DFT results

Calculations on Rb3KCd2H8 (space group P-3m1, no. 164) with r2SCAN yield a nearest neighbours (Cd–H) of 1.78 Å, a nearest neighbours (K–H) of 2.56 Å and a nearest neighbours (Rb–H) of 2.70 Å. Calculations on Ba2NpO2(PO4)2 (space group C2/m, no. 12) with r2SCAN yield a nearest neighbours (P–O) of 1.51 Å, a nearest neighbours (Np–O) of 1.77 Å and a nearest neighbours (Ba–O) of 2.65 Å. Calculations on Ca2LaAg6 (space group P6/mmm, no. 191) with r2SCAN yield a nearest neighbours (Ag–Ag) of 2.71 Å, a nearest neighbours (Ca–Ag) of 3.29 Å and a nearest neighbours (La–Ag) of 3.31 Å. With r2SCAN, we obtain for Ba3Pt8Ag (space group R3m, no. 160) a nearest neighbours (Pt–Pt) of 2.72 Å, a nearest neighbours (Pt–Ag) of 3.12 Å and a nearest neighbours (Ba–Pt) of 3.14 Å.